Simulation summary

formula  symmetry  theory  remark  result
La2YAl3O9  P4/mmm  PBE  -  conventional cell volume (Z = 1) 162.1 Å³
monoclinic Na₄Zn₂TiSnS₂Se₆  Cm  HSE06  -  conventional cell volume 800.6 Å³; number of atoms in the cell 32; volume per atom 25.02 Å³
trigonal SrGe₃Br₅  P-3m1  r²SCAN+rVV10  -  conventional cell volume (18 atoms) 580.5 Å³
orthorhombic Fe₂CoMn  Cmcm  PBEsol  -  conventional cell volume 158.1 Å³; number of atoms in the cell 16
skutterudite Sn₃Ir₂S₃  -  r²SCAN  -  conventional cell volume (hexagonal axes, Z = 12) 2014 Å³
cubic Co₃Ge₇  Im-3m  r²SCAN  -  conventional cell volume 576.0 Å³; number of formula units Z 4
hexagonal HoRh₂H₂  P6/mmm  r²SCAN  -  conventional cell volume (Z = 1) 60.10 Å³
cubic PdSiTe  F-43m  PBEsol  -  conventional cell volume (Z = 4) 247.3 Å³
triclinic C₄H₉NOS₂  P-1  r²SCAN+rVV10  -  conventional cell volume 328.1 Å³; number of atoms in the cell 34
orthorhombic Sr₃Cd₂O₅  Immm  MACE-MPA-0 (machine-learned potential)  -  conventional cell volume 333.1 Å³; number of formula units Z 2
tetragonal LaRhIn₅  P4/mmm  r²SCAN  -  conventional cell volume 169.1 Å³; number of atoms in the cell 7
monoclinic Y₂Br₃  C2/m  rev-vdW-DF2  -  conventional cell volume 586.4 Å³; number of atoms in the cell 20; volume per atom 29.32 Å³
CsCuMnCl5  C2/c  r²SCAN+U+rVV10  -  conventional cell volume (32 atoms) 855.0 Å³
monoclinic Sc(Se₂O₆)(SeO₃)  Cc  r²SCAN  -  conventional cell volume 776.9 Å³; number of formula units Z 4
orthorhombic Sc₃AlN₄  Cmmm  PET-MAD-S 1.6 (machine-learned potential)  -  conventional cell volume 169.3 Å³; number of atoms in the cell 16; volume per atom 10.58 Å³
tetragonal YAgTe₂  P-42₁m  r²SCAN  -  conventional cell volume (Z = 2) 239.4 Å³
YGaSiGe  P4/mmm  HSE06  -  conventional cell volume 151.7 Å³; number of atoms in the cell 8; volume per atom 18.97 Å³
orthorhombic Mg₂Pt₄AlGa₃  Fmm2  PBEsol  -  conventional cell volume 1324 Å³; number of formula units Z 8
orthorhombic ZrNiPt₇  Fmm2  SevenNet-0 (machine-learned potential)  -  conventional cell volume (36 atoms) 566.1 Å³
monoclinic YNbO₄  P2/c  PBEsol  -  conventional cell volume (12 atoms) 144.2 Å³
MnP-type NiSi  Pnma  AM05  -  conventional cell volume 93.74 Å³; number of formula units Z 4
rhombohedral Ba₂AsI  R-3m  r²SCAN+rVV10  -  conventional cell volume (hexagonal axes, 12 atoms) 495.0 Å³
KNbCl6  P21  r²SCAN+rVV10  -  conventional cell volume 445.6 Å³; number of formula units Z 2
tetragonal MgGdPtGe₂  I-4m2  PET-OMat-S (machine-learned potential)  -  conventional cell volume (10 atoms) 193.7 Å³
orthorhombic Cs₂AgF₃  Immm  PBEsol  -  conventional cell volume (12 atoms) 259.9 Å³
tetragonal AgCoO₂  P4/mmm  MACE-MPA-0 (machine-learned potential)  not the ground state; doubtful: it relaxed to a cell whose proportions differ from the given one's by over 8%  conventional cell volume 45.07 Å³; number of atoms in the cell 4; volume per atom 11.27 Å³
Tl2InN3O6  C2  PBEsol  -  conventional cell volume (Z = 2) 375.2 Å³; volume per atom 15.63 Å³
SnSSe  Pc  r²SCAN  -  conventional cell volume (12 atoms) 369.9 Å³
rhombohedral CdGe₂  R-3m  r²SCAN  -  conventional cell volume (hexagonal axes) 202.3 Å³; number of formula units Z 3
Sc4C3  I-43d  HSE06  -  conventional cell volume (28 atoms) 372.5 Å³
trigonal Cd₅MgS₃Se₃  P3m1  PBEsol  -  conventional cell volume 312.1 Å³; number of formula units Z 1
monoclinic NaTiTaS₄  P2/m  r²SCAN  -  conventional cell volume (7 atoms) 142.5 Å³; volume per atom 20.35 Å³